Simulation summary

Calculations on intermetallic Sc2WNi9 (P4/mmm, #123) with DFT-r2SCAN yield a ρλ figure of merit along the worst transport axis of 196 ×10⁻¹⁶ Ω m².